Computed values

With r2SCAN with HSE06 band edges, we obtain for In on Cd's site in Cu2CdGeSe4 (space group Pmn21) (in the growth that favours it most) a formation energy with Fermi level in mid gap of 0.31 eV.
With HISS, we obtain for Zr8Ir5RhCo2 (space group Cm) a density of states within about 0.4 eV of the Fermi level of 0.432 states/eV per atom.